Computed values

cesium neptunium bromide Cs₃NpBr₆ (space group P2₁/c, monoclinic)
functional: r2SCAN+U
mean Bader basin volume (Cs): 41.4 Å³
mean Bader basin volume (Np): 22.2 Å³
mean Bader basin volume (Br): 46.1 Å³

Au₂Ca₂PSb (space group P3m1, trigonal), Te_Sb defect, substituted fraction x = 1/9
functional: hybrid DFT (HSE06)
remark: doubtful
density of states within about 0.4 eV of the Fermi level: 0.191 states/eV per atom

Ba3Bi2O8 (space group R-3m)
functional: r2SCAN shifted to the HSE06 gap
refractive index at 589 nm (across c): 2.08
refractive index at 589 nm (along c): 2.12

Sr₂P₆O₁₇ (space group P2₁, monoclinic)
functional: hybrid DFT (HSE06)
computed least direct gap: 7.49 eV
computed band gap with spin-orbit coupling: 7.49 eV